{"compound": "Co₇PtB", "space_group": "F-43m, #216", "system": "double counting: fixed, bands: pbesol, kelvin: 600", "method": "PBEsol+DMFT at 600 K with a fixed double counting", "proportion of states on the magnetic ions at the poorer edge of the DMFT band gap, defined as 0 if the gap is absent or set by a broad band [%]": 0.00, "mean persistent Co moment (DMFT) [Bohr magnetons]": 0.73}